Simulation summary

With DFT-PBEsol, we obtain for rhombohedral Ra₂LaSbO₆ in #148 (-0.75% strain applied along the [11-20] axis) a calculated minimum direct band gap of 3.890 eV.
With DFT-HSE06, we obtain for cubic VMnAl₂ in #216 (-3% axial strain along [110] at fixed cross-section) a calculated minimum direct band gap of 0.676 eV, a strain-induced change in total energy of 9.672 meV atom⁻¹ and an axial stress under uniaxial loading (tensile positive) of -8.947 GPa.
Calculations on AlInSbBi in Pmm2 with DFT-HSE06 yield a calculated minimum direct band gap of 0.156 eV.
Calculations on triclinic C₅₆H₆₂Sn₂ in #2 with DD-r²SCANH yield a calculated minimum direct band gap of 2.633 eV.
Calculations on KRbAg2O4 in Amm2 (at 2.5 GPa) with WC yield a calculated minimum direct band gap of 1.375 eV.
Calculations on As4TeO7 in P-1 with HSE06+D3(BJ) yield a calculated minimum direct band gap of 2.547 eV.
Calculations on tetragonal Ca₄HgO₅ in #87 (keeping the Cd₄HgO₅ lattice) with DFT-HSE06 yield a calculated minimum direct band gap of 3.335 eV.
With DD-r²SCANH, we obtain for tetragonal Al₂GeSe in #122 (-2.4% biaxial strain in (001), no Poisson relaxation) a calculated minimum direct band gap of 2.105 eV.